Simulation summary

formula, symmetry, functional, remark, result
Ti3Mo2, R-3m, r²SCAN-L, -, "volume of the conventional unit cell (hexagonal axes, Z = 3) 244.4 Å³"
SbGaAs2, P3m1, LDA, -, volume of the conventional unit cell 109.8 Å³; number of atoms in the cell 4
gallium(III) nitride (GaN), P42/mnm, GFN1-xTB (tight binding), -, unit cell volume (Z = 4) 108.9 Å³; volume per atom 13.61 Å³
Co8H, R-3m, r2SCAN, -, "unit cell volume (hexagonal axes, 27 atoms) 267.6 Å³; volume per atom 9.910 Å³"
Ba2TlInBr5Cl, P1, r²SCAN+SOC, -, unit cell volume 418.6 Å³; number of formula units Z 1; volume per atom 41.86 Å³
Sr4CaO5, I4/m, r2SCAN, -, unit-cell volume (20 atoms) 330.0 Å³
GaLuO3, Cm, MACE-MPA-0+D3(BJ) (machine-learned potential), "doubtful: the cells may differ in a second way, such as a distortion that only some of them made, so their differences needn't come from the stated change", unit-cell volume 227.6 Å³; number of atoms in the cell 20; volume per atom 11.38 Å³
wurtzite boron phosphide, -, PET-MAD-S 1.6+D3(BJ) (machine-learned potential), -, conventional cell volume (4 atoms) 46.30 Å³
CGeSi3, R3m, GFN1-xTB (tight binding), -, conventional cell volume (hexagonal axes) 536.7 Å³; number of atoms in the cell 30; volume per atom 17.89 Å³
lithium nitrate (LiNO3), R-3c, r2SCAN, -, cell volume (hexagonal axes) 283.5 Å³; number of formula units Z 6; volume per atom 9.450 Å³
Tl4SrTe3, I4/mcm, r²SCAN+rVV10, -, cell volume V 1058 Å³; number of formula units Z 4
4H-Si, P63/mmc, Tersoff (force field), -, unit-cell volume (8 atoms) 160.3 Å³
Na6Cl5I, Cmmm, PBEsol, -, volume of the conventional unit cell (Z = 2) 578.5 Å³
SrCo2As2, I4/mmm, r2SCAN, -, cell volume V (Z = 2) 182.4 Å³
A-site-ordered perovskite calcium copper ruthenate, -, SevenNet-l3i5 (machine-learned potential), -, unit-cell volume (Z = 2) 419.4 Å³
C20H14S2, P21/c, r²SCAN+rVV10, -, unit cell volume (72 atoms) 699.1 Å³; volume per atom 9.710 Å³
CdInAsS, R3m, LDA, -, "unit-cell volume (hexagonal axes, Z = 3) 308.0 Å³"
iridium pernitride (IrN2), P21/c, r2SCAN, -, volume of the unit cell 111.1 Å³; number of formula units Z 4; volume per atom 9.254 Å³
Sn2TeS3, R-3m, r²SCAN+SOC, -, cell volume V (hexagonal axes) 948.5 Å³; number of formula units Z 6; volume per atom 26.35 Å³
tetragonal palladium(II) oxide, -, PBEsol, -, unit-cell volume (4 atoms) 49.61 Å³; volume per atom 12.40 Å³
C5Cl2BrI2N, P21/c, rVV10, -, unit cell volume 951.5 Å³; number of atoms in the cell 44; volume per atom 21.62 Å³
cubic niobium mononitride, -, B3LYP, -, cell volume (Z = 4) 87.12 Å³
ordered InSe0.5S0.5, Pmn21, PBEsol, -, volume of the unit cell (8 atoms) 194.2 Å³
TiCrMnAl, F-43m, r2SCAN, -, unit cell volume 221.4 Å³; number of formula units Z 4